Computed values

## monoclinic cesium magnesium gold selenide CsMgAuSe2 in No. 13
DFT (PBEsol) results
remark: doubtful: it relaxed to a cell whose proportions differ from the given one's by over 8%
transverse sound velocity v_t of the polycrystalline aggregate: 1.296 km s⁻¹
Debye characteristic temperature from elastic data: 140.6 K

## orthorhombic intermetallic Yb3Co in No. 62
DFT (r2SCAN) results
average Bader charge of Yb: 0.72 e
average Bader charge of Co: -2.17 e